First-principles data

We ran r²SCAN+rVV10 on the potassium neodymium protactinium selenide K2Nd2PaSe6 (space group C2/m, no. 12) and found that its Pa site magnetic moment without 4f moments is 0.96 μ_B. When the promethium plutonium bromide PmPuBr5 (space group P21/m, no. 11) is calculated with r²SCAN+rVV10, the Pm site magnetic moment without 4f moments is 0.11 μ_B and the Pu site magnetic moment without 4f moments is 5.26 μ_B.